Simulation summary

When RhAuAg₄ (Pmmm) is calculated with HSE06 (remark: another spin order may be lower), the total moment μ_tot is 0.98 μB per formula unit. When TiCoPdZn (P4mm) is calculated with r2SCAN, the total moment μ_tot is 1.0 μB per formula unit. When Ti3TaN4 (Pm-3m) is calculated with PBEsol, the total moment μ_tot is 0.00 μB per formula unit. We ran r2SCAN on Mn₃Pb (P6₃/mmc) (remark: another spin order may be lower) and found that its total moment μ_tot is 12.02 μB per formula unit. When CaH(NH₂) (I4₁md) is calculated with r2SCAN, the total moment μ_tot is 0.00 μB per formula unit. When Rb2Ba2Ca3H12 (R-3) is calculated with r2SCAN, the total moment μ_tot is 0.00 μB per formula unit. We ran HSE06 on MnC2O6 (R-3) and found that its total moment μ_tot is 3.00 μB per formula unit. We ran r2SCAN on Y₂MgPtW₂O₁₂ (P2₁) and found that its total moment μ_tot is 0.00 μB per formula unit. We ran r2SCAN+rVV10 on Hf2Si3Se (Cmcm) and found that its total moment μ_tot is 0.00 μB per formula unit. When IrPS (P2₁3) is calculated with r2SCAN+rVV10, the total moment μ_tot is 0.00 μB per formula unit. We ran r2SCAN on ZrTiPt₂Si₂ (Pmn2₁) and found that its total moment μ_tot is 0.00 μB per formula unit. When GaCrGeS₅ (P-1) is calculated with r2SCAN+rVV10, the total moment μ_tot is 0.00 μB per formula unit. We ran r2SCAN+D4 on hexabromodisilane (C2/m) and found that its total moment μ_tot is 0.00 μB per formula unit. When Sc₆Sn₂C (Fm-3m) is calculated with r2SCAN, the total moment μ_tot is 2.82 μB per formula unit. We ran PBEsol on Zr₄SnB₂N₂ (P6₃mc) and found that its total moment μ_tot is 0.00 μB per formula unit. We ran r2SCAN on Cu₄Si₃ (I4/mmm) and found that its total moment μ_tot is 0.00 μB per formula unit.